Calculated properties

At the r2SCAN meta-GGA level, Al3 C3 Ti1 (P6₃/mmc) shows a unit cell volume (Z = 2) of 152.9 Å³ and a volume per atom of 10.92 Å³. According to MACE-MPA-0 (machine-learned potential), Be1 Ta2 (I4/mcm) has a volume of the conventional unit cell of 178.3 Å³ and a number of atoms in the cell of 12. According to r2SCAN+rVV10, Cd1 Mg2 S3 (Fdd2) has a volume of the unit cell (96 atoms) of 2236 Å³ and a volume per atom of 23.29 Å³. At the r2SCAN+rVV10 level, Co2 Hf1 In1 (Fm3̄m) shows a unit cell volume of 236.9 Å³ and a number of atoms in the cell of 16. According to r2SCAN+rVV10, GaAl2MoTe6 (C2) has a unit-cell volume of 2458 Å³ and a number of atoms in the cell of 80. According to r2SCAN+rVV10, S6 Tl1 Y1 Zr1 (Imm2) has a volume of the conventional unit cell (18 atoms) of 415.1 Å³. At the DFT (PBEsol) level, O8 Si3 Zr1 (Pm) shows a conventional cell volume (Z = 1) of 167.6 Å³. According to PET-MAD-S 1.6 (machine-learned potential), Nb1 S1 (I4₁md) has a unit cell volume of 125.8 Å³, a number of formula units Z of 4 and a volume per atom of 15.72 Å³. According to r2SCAN meta-GGA, CoZnGa (Pmmm) has a unit-cell volume of 44.10 Å³ and a number of atoms in the cell of 3. According to DFT (PBEsol), Co1 Fe7 Mn1 Ni5 (P4mm) (remark: doubtful) has a cell volume V of 149.1 Å³ and a number of atoms in the cell of 14. At the DFT (PBEsol) level, Cs2CdMgI2Br4 (I4/mmm) shows a volume of the unit cell (20 atoms) of 688.8 Å³. At the r2SCAN meta-GGA level, Nb1 Sn2 (I4/mmm) shows a cell volume V (Z = 2) of 124.5 Å³. According to DFT (PBEsol), Ba1 Cu1 Ga4 Pt2 (R3̄m) has a unit-cell volume (hexagonal axes) of 450.7 Å³, a number of formula units Z of 3 and a volume per atom of 18.78 Å³. At the PBE+D3(BJ) level, S1 Se1 V1 (P6̄m2) shows a cell volume (Z = 4) of 214.3 Å³. According to r2SCAN meta-GGA, Co16 Ge8 Ti7 W1 (Fm3̄m) has a volume of the unit cell (Z = 4) of 1573 Å³. According to SCAN, As2 B1 K3 (P4₂/mnm) has a conventional cell volume of 404.2 Å³ and a number of atoms in the cell of 12. According to MACE-MPA-0 (machine-learned potential), Cl6 In1 Pb1 Sc1 (P312) has a conventional cell volume of 304.7 Å³, a number of atoms in the cell of 9 and a volume per atom of 33.85 Å³. According to r2SCAN+rVV10, Rb2AgVSe4 (Ibam) has a unit cell volume of 932.2 Å³, a number of formula units Z of 4 and a volume per atom of 29.13 Å³. At the r2SCAN meta-GGA level, Ir1 Sb1 (F4̄3m) shows a volume of the conventional unit cell of 202.4 Å³, a number of atoms in the cell of 8 and a volume per atom of 25.30 Å³. At the DFT-LDA level, H2 I4 Na1 Rb1 (I222) shows a cell volume V of 506.1 Å³, a number of formula units Z of 2 and a volume per atom of 31.63 Å³. According to PBE0, B14 Ca2 Hf7 O42 Sr5 (R3) has a unit cell volume (hexagonal axes, 210 atoms) of 2512 Å³. At the r2SCAN meta-GGA level, C2 Ge1 V3 (P6₃/mmc) shows a conventional cell volume (Z = 2) of 130.1 Å³ and a volume per atom of 10.84 Å³. At the GFN1-xTB (tight binding) level, ordered GaAs₀.₇₅Sb₀.₂₅ (Amm2) shows a volume of the conventional unit cell (16 atoms) of 405.2 Å³. At the PBEsol, at 300 K with vibrations, on the crystal relaxed again in that level, B1 KBr shows a cell volume of 291.9 Å³, a number of formula units Z of 4 and a volume per atom of 36.49 Å³. According to r2SCAN+U, Cs1 Fe1 K2 O4 (I4̄2m) has a conventional cell volume (Z = 2) of 321.9 Å³. According to DFT-LDA, Al1 As4 Ga2 In1 (P4̄2m) has a unit cell volume of 187.2 Å³ and a number of formula units Z of 1. According to r2SCAN meta-GGA, ScPdB (Cmmm) has a unit cell volume of 637.0 Å³ and a number of atoms in the cell of 48. At the r2SCAN+rVV10 level, CsCu2I2Br (P21/m) shows a volume of the conventional unit cell of 384.8 Å³ and a number of atoms in the cell of 12. According to r2SCAN meta-GGA, Ag1 Ti2 (I4/mmm) has a volume of the unit cell of 102.5 Å³, a number of formula units Z of 2 and a volume per atom of 17.08 Å³. According to r2SCAN meta-GGA, Hf6 Pt1 Zn5 (Immm) has a volume of the conventional unit cell (Z = 2) of 426.5 Å³ and a volume per atom of 17.77 Å³. According to r2SCAN+rVV10, AgGa3Te5 (P213) has a unit cell volume (Z = 4) of 1077 Å³. At the r2SCAN+rVV10 level, Be3 Bi2 P4 (P1̄) shows a cell volume V (Z = 8) of 1425 Å³.